CaCuO2 [Cmcm] by HSE06 -> electronic permittivity 4.23, refractive index 2.06, birefringence 0.440, reflectance below the gap 0.120, electronic polarisability 6.17 Å³ per formula unit